Simulation summary

HSE06 hybrid DFT run on MgGaSiN3 (space group No. 9), -1% (001) biaxial strain finished: longest Si–neighbour distance in the first coordination sphere = 1.776 Å, out-of-plane strain normal to (001) = 0.609 %